1. monoclinic Rb2PaSnTe4 (space group P2/m): r²SCAN+rVV10 E_coh 3.76 eV atom⁻¹, density 5.60 g/cm^3, SOC-corrected formation energy -0.998 eV atom⁻¹
2. cubic NaSr2MnH6 (space group Fm-3m): r²SCAN E_coh 2.62 eV atom⁻¹, density 3.81 g/cm^3
3. Ti3Nb2Mn5 (space group R-3m): r²SCAN E_coh 4.36 eV atom⁻¹, D(EF) 0.95 per eV per atom
4. triclinic TlCeGeS4 (space group P-1): r²SCAN+rVV10 E_coh 4.48 eV atom⁻¹, density 5.04 g/cm^3, SOC-corrected formation energy -1.163 eV atom⁻¹